Computed values

SevenNet-l3i5 (machine-learned potential) gives Ta6MoW4Rh [No. 44] an E_f of -0.21 eV per atom.

r²SCAN predicts that MnCoGe [No. 46] has an average Bader volume of Mn of 11.0 Å³, an average Bader volume of Co of 12.3 Å³ and an average Bader volume of Ge of 15.5 Å³.

optB88-vdW gives herzenbergite (tin monosulfide) an E_f of -0.56 eV per atom. As measured, it has a formation enthalpy of -100 kJ/mol (298 K).

r²SCAN predicts that Yb5Co4Si14 [P21/c] has a number of electrons in occupied 5d states per Yb atom of 2.3, an occupied Yb 5d band center relative to the Fermi level of -4.01 eV, a number of electrons in occupied 4f states per Yb atom of 13.6, an occupied Yb 4f band center relative to the Fermi level of -0.56 eV, a number of electrons in occupied 3d states per Co atom of 8.0 and an occupied Co 3d band center relative to the Fermi level of -2.19 eV.

r²SCAN predicts that SrNi5 [No. 191] has a magnetization M of 0.43 Bohr magnetons per atom.

r2SCAN with spin–orbit coupling predicts that K3LiCr2Cl9 [No. 164] has a m_orb(Cr) for M ∥ [0.93 −0.93 1] of -0.025 Bohr magnetons and a m_orb(Cr) for M ∥ [−0.54 0.54 1] of -0.019 Bohr magnetons.

HSE06 with spin–orbit coupling gives free holes in magnesium selenate [No. 62] a Seebeck coefficient α for a doping density of 1e+18/cm³ at 600 K of 758 uV/K, a Seebeck coefficient α for a doping density of 1e+19/cm³ at 600 K of 560 uV/K, a Seebeck coefficient α for a doping density of 1e+20/cm³ at 600 K of 362 uV/K and a Seebeck coefficient α for a doping density of 1e+21/cm³ at 600 K of 171 uV/K.

r2SCAN and r2SCAN+rVV10 predicts that In2SnTe4 [I-4] has a n_o of 3.935 and a n (E ∥ c) of 3.267.

r²SCAN gives Co2Pd9Pt [No. 123] a 3d-projected local density of states at the Fermi level per eV per cobalt atom of 0.75, a 4d-projected local density of states at the Fermi level per eV per palladium atom of 0.89 and a 5d-projected local density of states at the Fermi level per eV per platinum atom of 1.18.

GGA-PBEsol gives TiNbMnRu [No. 99] a calculated band gap of 0.00 eV.

r²SCAN gives Mg3Pt4Zn [No. 139] a shear modulus of 66.7 GPa, a tensile modulus of 174 GPa, a Poisson's ratio σ of 0.31, a density of 12.6 g/cm³, a bulk modulus under hydrostatic loading of 150 GPa and a universal anisotropy index A^U of 0.99.

rVV10 predicts that a sheet of HfZrSnSe6 [R3] (2 layers) has a cleavage energy E_cl of 0.39 J m⁻².

r²SCAN gives Cd5S3Te2 [Imm2] a V/N of 28.9 Å³/atom.

r²SCAN gives Sr8AlRh3O16 [No. 121] a 4d-projected local density of states at the Fermi level per eV per strontium atom of 0.046, a 3p-projected local density of states at the Fermi level per eV per aluminum atom of 0.009, a 4d-projected local density of states at the Fermi level per eV per rhodium atom of 1.78 and a 2p-projected local density of states at the Fermi level per eV per oxygen atom of 0.29.

r²SCAN predicts that Pd3PtCu2 [No. 65] has an average Bader charge of Pd of -0.10 e, an average Bader charge of Pt of -0.33 e and an average Bader charge of Cu of 0.31 e.

r2SCAN with spin–orbit coupling predicts that electrons in SrCa2F6 [I4/mmm] has a Seebeck coefficient α for a doping density of 1e+18/cm³ at 300 K of -427 uV/K, a Seebeck coefficient α for a doping density of 1e+19/cm³ at 300 K of -234 uV/K and a Seebeck coefficient α for a doping density of 1e+20/cm³ at 300 K of -80 uV/K.